compound & space group & functional & result & experiment \\
\hline
murchisite (Cr$_{5}$S$_{6}$) & - & r2SCAN & magnetisation μ$_{0M}$ 0.22 T; spin polarization at the Fermi level -13 % & saturation moment per atom 0.05 μB (ordered NiAs type, maximum value, in ferrimagnetic state above 158 K) \\
ordered YNiGe$_{0.5}$Si$_{0.5}$ & P$\bar{6}$m2 & r2SCAN & magnetisation μ$_{0M}$ 0.048 T; spin polarization at the Fermi level -32 % & - \\
CaNi12 & I4/mmm & r2SCAN & magnetisation μ$_{0M}$ 0.60 T; spin polarization at the Fermi level -74 % & - \\
Y6In2Al & P-62m & r2SCAN & magnetisation μ$_{0M}$ 0.21 T; spin polarization at the Fermi level 43 % & - \\
Pd$_{5}$Pu & Cmmm & r2SCAN & magnetisation μ$_{0M}$ 0.50 T; spin polarization at the Fermi level 67 % & - \\
L10 PdNi & - & r2SCAN & magnetisation μ$_{0M}$ 0.55 T; spin polarization at the Fermi level -80 % & - \\
TiMnFeGa & F-43m & r2SCAN & magnetisation μ$_{0M}$ 0.91 T; spin polarization at the Fermi level -7 % & - \\
Ga$_{5}$InAc$_{3}$O$_{14}$ & P321 & r2SCAN & magnetisation μ$_{0M}$ 0.036 T; spin polarization at the Fermi level -99 % & - \\
FeCr$_{5}$V$_{6}$ & Immm & r2SCAN & magnetisation μ$_{0M}$ 0.21 T; spin polarization at the Fermi level -65 % & - \\
NiCo & Pmma & r2SCAN & magnetisation μ$_{0M}$ 1.45 T; spin polarization at the Fermi level -52 % & NiCo (Fm-3m): saturation moment per atom 1.2 μB (extrapolated to 0 K and infinite field, magnetic induction) \\
Ce$_6$CoBr$_{10}$ & P$\bar{1}$, no. 2 & r2SCAN+rVV10 & magnetisation μ$_{0M}$ 0.14 T & - \\
PuBe$_{2}$RbCl$_{8}$ & R$\bar{3}$ & r2SCAN+U & magnetisation μ$_{0M}$ 0.19 T & - \\
Np2MnIr3 & R-3m & r2SCAN & magnetisation μ$_{0M}$ 0.45 T; spin polarization at the Fermi level 20 % & - \\
CuZn$_{4}$Te$_{4}$O$_{12}$Cl$_{2}$ & P$\bar{1}$ & r2SCAN+U & magnetisation μ$_{0M}$ 0.031 T & - \\
Ga$_{2}$Pt$_{2}$Ni$_{3}$ & C2/m & r2SCAN & magnetisation μ$_{0M}$ 0.15 T; spin polarization at the Fermi level -27 % & - \\
CsCo2PdCl8 & R-3 & r2SCAN+U+rVV10 & magnetisation μ$_{0M}$ 0.19 T & - \\
Pt$_{5}$Ni & P$\bar{6}$2m & r2SCAN & magnetisation μ$_{0M}$ 0.38 T; spin polarization at the Fermi level -47 % & - \\
Gd5Si3 & P63/mcm & r2SCAN & magnetisation μ$_{0M}$ 2.17 T; spin polarization at the Fermi level 92 % & - \\
BiEuLi & Pnma & r2SCAN+rVV10 & magnetisation μ$_{0M}$ 1.01 T; spin polarization at the Fermi level 100 % & - \\
C$_{18}$H$_{20}$B$_{2}$F$_{6}$MnN$_{12}$Sb & P$\bar{1}$ & r2SCAN+rVV10 & magnetisation μ$_{0M}$ 0.039 T & - \\
RuCoSr$_{2}$Si$_{2}$ & P$\bar{4}$m2 & r2SCAN+rVV10 & magnetisation μ$_{0M}$ 0.043 T; spin polarization at the Fermi level 16 % & - \\
FeCeF$_{6}$ & Fm$\bar{3}$m & r2SCAN+U & magnetisation μ$_{0M}$ 0.46 T & - \\
LaY2Ir & Pnma & r2SCAN & magnetisation μ$_{0M}$ 0.035 T; spin polarization at the Fermi level 13 % & - \\
diyttrium carbide (Y$_{2}$C) & P6$_{3}$/mmc & r2SCAN & magnetisation μ$_{0M}$ 0.056 T; spin polarization at the Fermi level 9 % & - \\